Calculated properties

Ba2Zn3 in Immm
functional: r²SCAN
bulk modulus K: 27 GPa

Hg2GeSiP4 in I-4
functional: r²SCAN
bulk modulus K: 80 GPa

ZrTiPd in Amm2
functional: r²SCAN
bulk modulus K: 133 GPa

NaSbTe2 in C2/c
functional: MACE-MPA-0 (machine-learned potential)
bulk modulus K: 15 GPa

La2Ir in P-3m1
functional: r2SCAN+rVV10
bulk modulus K: 27 GPa

Fe2InPb in Imm2
functional: GGA-PBEsol
bulk modulus K: 99 GPa

Sc5Ge2Se2 in Cmce
functional: r²SCAN
bulk modulus K: 82 GPa

La2FeIr4Sn3 in P-4m2
functional: GGA-PBEsol
bulk modulus K: 142 GPa